Computed values

fluorite-type Sn2Pt | WC | volume of the unit cell: 272.1 Å³ | number of atoms in the cell: 12 | volume per atom: 22.67 Å³
Hg3Pb2Se5 in R3m | optPBE-vdW | volume of the unit cell (hexagonal axes, 30 atoms): 1043 Å³ | volume per atom: 34.75 Å³